GeNiTi half-Heusler / WC / hole mass (harmonic mean over directions) 0.864 m_e